Task: estimate the r2SCAN result for CaMg2In2N4 (P-3m1).
Answer: total magnetic moment 0.00 μB per formula unit